Computed values

With DFT (r2SCAN), we obtain for Ca2GeSe4 [Pnma] an energy of formation of -1.46 eV/atom.
Calculations on monoclinic UO(P₂O₇) [C2/m, monoclinic] with r²SCAN+rVV10 yield an energy of formation of -2.62 eV/atom.
With DFT (r2SCAN), we obtain for tetragonal ordered GeS₀.₅Se₀.₅ [I4̄2d, tetragonal] an energy of formation of 0.13 eV/atom.
With DFT (r2SCAN), we obtain for tetragonal Sc₃TiCu₄ [P4/mmm, tetragonal] an energy of formation of -0.21 eV/atom.
Calculations on tetragonal NbPt [P4/mmm, tetragonal] with DFT (r2SCAN) yield an energy of formation of -0.70 eV/atom.
Calculations on Y2Pt3AgGe4 [P-4m2] with DFT (r2SCAN) yield an energy of formation of -0.81 eV/atom.
With DFT (r2SCAN), we obtain for tetragonal Zr₂Pd₉Te [P4/mmm, tetragonal] an energy of formation of -0.64 eV/atom.
With SevenNet-0 (machine-learned potential), we obtain for monoclinic PtLi₅ [C2/m, monoclinic] an energy of formation of -0.29 eV/atom.
Calculations on triclinic BaSiBi [P1, triclinic] with DFT (r2SCAN) yield an energy of formation of -0.55 eV/atom.
With DFT (r2SCAN), we obtain for orthorhombic YZn₃Ga₂ [Immm, orthorhombic] an energy of formation of -0.35 eV/atom.
With DFT (r2SCAN), we obtain for tetragonal Ta₂VW₃ [P4/mmm, tetragonal] an energy of formation of -0.07 eV/atom.
With r²SCAN+rVV10, we obtain for monoclinic ordered ZnTe₀.₆Se₀.₄ [C2, monoclinic] an energy of formation of -0.64 eV/atom.
With DFT (r2SCAN), we obtain for tetragonal Sr₂Pd₄ZnGa₃ [P4̄m2, tetragonal] an energy of formation of -0.72 eV/atom.
With DFT (r2SCAN), we obtain for orthorhombic Cs₂AgCd [Cmcm, orthorhombic] an energy of formation of 0.03 eV/atom.
With DFT (LDA), we obtain for rhombohedral Sr₂LaTaO₆ [R3̄, rhombohedral] (remark: doubtful: it includes the strain energy of another functional's geometry) an energy of formation of -3.47 eV/atom.
Calculations on Ti2Co3Al [P4/mmm] with DFT-PBEsol yield an energy of formation of -0.51 eV/atom.
Calculations on monoclinic Cs₂K₃NpO₆ [C2/m, monoclinic] with DFT (r2SCAN) yield an energy of formation of -2.17 eV/atom.
Calculations on Ti3Sn [Pm-3n] with DFT (r2SCAN) yield an energy of formation of -0.32 eV/atom.
Calculations on orthorhombic CdSiPSb [I2₁2₁2₁, orthorhombic] with WC (remark: doubtful: it includes the strain energy of another functional's geometry) yield an energy of formation of -0.01 eV/atom.
Calculations on trigonal RbLiThCl₆ [P3̄1c, trigonal] with r²SCAN+rVV10 yield an energy of formation of -2.40 eV/atom.
With DFT (r2SCAN), we obtain for zinc-blende GaP [F-43m] an energy of formation of -0.52 eV/atom. In experiments on it, the formation enthalpy is -24.8 kcal/mol (sphalerite, 298 K, from cell with red phosphorus, emf).
With DFT-PBEsol, we obtain for rhombohedral Ti₂Co₃Zn [R3̄m, rhombohedral] an energy of formation of -0.26 eV/atom.
With DFT (r2SCAN), we obtain for alpha-cadmium sulphate [Pmn2₁, orthorhombic] an energy of formation of -1.53 eV/atom. Experimentally, it has a formation enthalpy of -935 kJ/mol (298 K).
Calculations on monoclinic CuNb₃O₈ [P2₁/c, monoclinic] with HSE06+D3 yield an energy of formation of -2.38 eV/atom.